## O6 Sn1 Sr2 Zr1 (#225)
SevenNet-0 (machine-learned potential) results
volume of the unit cell: 573.1 Å³
number of formula units Z: 4
volume per atom: 14.33 Å³

## B1 Be3 Ir2 Rh2 (#65)
DFT (PBE) results
cell volume V (16 atoms): 169.8 Å³
volume per atom: 10.61 Å³

## Cs2SiF6 (caesium hexafluorosilicate) (#225)
DFT (PBEsol) results
unit cell volume (36 atoms): 689.6 Å³
volume per atom: 19.16 Å³

## monoclinic wolframite scandium orthoniobate
DFT-LDA results
unit cell volume: 133.0 Å³
number of formula units Z: 2

## tetragonal AISe
revPBE+D3 results
unit cell volume (16 atoms): 439.0 Å³
volume per atom: 27.44 Å³

## Br4 In1 Rb1 (#88)
r2SCAN+rVV10 results
cell volume V: 877.7 Å³
number of formula units Z: 4

## S6 Sn1 Ti1 Zr1 (#146)
PET-OMAD-S+D3(BJ) (machine-learned potential) results
remark: doubtful: it relaxed to a cell whose proportions differ from the given one's by over 8%
cell volume (hexagonal axes, 27 atoms): 529.1 Å³

## As1 B4 Ga2 N5 (#156)
PBE+D3(BJ) results
unit-cell volume: 129.1 Å³
number of formula units Z: 1

## Cu4 In1 Sn1 (#216)
DFT (PBEsol) results
cell volume V: 355.6 Å³
number of atoms in the cell: 24

## Li2BiSbSe4 (P2/m)
r2SCAN+rVV10 results
cell volume (8 atoms): 187.0 Å³

## Al8 Co1 Cu4 Ni1 Pt2 (#42)
MACE-MPA-0 (machine-learned potential) results
unit cell volume (64 atoms): 846.0 Å³

## zinc-blende aluminum monophosphide (#216)
RPBE+D3 results
unit cell volume: 165.2 Å³
number of atoms in the cell: 8

## Co1 Ir8 (#139)
r2SCAN meta-GGA results
unit cell volume: 250.4 Å³
number of formula units Z: 2

## Mo1 N1 Ti1 (#119)
PET-MAD-S 1.6 (machine-learned potential) results
conventional cell volume: 143.6 Å³
number of formula units Z: 4

## Ag1 B2 C8 Cu1 N8 (#216)
revTPSS results
cell volume V (Z = 4): 1411 Å³

## Ga4 La2 Sc3 (#14)
r2SCAN meta-GGA results
volume of the conventional unit cell (18 atoms): 427.5 Å³

## In2Ga3AlSb6 (Pm)
DFT-LDA results
unit cell volume: 358.9 Å³
number of atoms in the cell: 12

## Ca1 Pd7 (#225)
r2SCAN meta-GGA results
cell volume (Z = 4): 504.9 Å³

## In1 Pt2 Pu2 (#127)
r2SCAN meta-GGA results
remark: not the ground state
cell volume: 228.1 Å³
number of formula units Z: 2
volume per atom: 22.81 Å³

## Cs1 Si2 (#164)
optB86b-vdW results
volume of the conventional unit cell: 85.08 Å³
number of atoms in the cell: 3

## As2 Ca1 Rh2 (#154)
DFT (PBEsol) results
unit cell volume (15 atoms): 288.6 Å³

## Rh2 Sn1 Y2 (#71)
r2SCAN meta-GGA results
cell volume: 212.5 Å³
number of atoms in the cell: 10

## Al3 Cu1 (#123)
DFT-LDA results
unit cell volume: 56.98 Å³
number of atoms in the cell: 4

## NpSe2 (neptunium diselenide) (#129)
DFT (PBEsol) results
cell volume (6 atoms): 129.6 Å³
volume per atom: 21.60 Å³